compound	symmetry	theory	result
C20H16Cl2N2O4Zn2	P-1	r2SCAN+rVV10	linear pressure coefficient of E_g -143 meV/GPa; computed hydrostatic deformation potential of the gap (dE_g/dlnV) 2.08 eV; computed direct band gap deformation potential ∂E_g,dir/∂ln V 1.66 eV; bulk modulus 14.5 GPa
cubic La₃YO₆	Ia3̄, cubic	r²SCAN	linear pressure coefficient of E_g -4.6 meV/GPa; computed hydrostatic deformation potential of the gap (dE_g/dlnV) 0.56 eV; bulk modulus 123 GPa
tetragonal BaAg₂GeS₄	I4̄2m, tetragonal	r²SCAN	linear pressure coefficient of E_g -9.7 meV/GPa; computed hydrostatic deformation potential of the gap (dE_g/dlnV) 0.47 eV; computed direct band gap deformation potential ∂E_g,dir/∂ln V 3.30 eV; bulk modulus 48.3 GPa
AgCuZnF6	P-31c	r²SCAN	linear pressure coefficient of E_g -31.4 meV/GPa; computed hydrostatic deformation potential of the gap (dE_g/dlnV) 1.93 eV; computed direct band gap deformation potential ∂E_g,dir/∂ln V 1.93 eV; log-log slope of magnetic moment versus volume 0.77; bulk modulus 61.5 GPa